Task: estimate the DD-r²SCANH with spin-orbit coupling result for trigonal LiYS₂ (P3m1).
Answer: excess of the least direct gap over the band gap by DD-r2SCANH 0.71 eV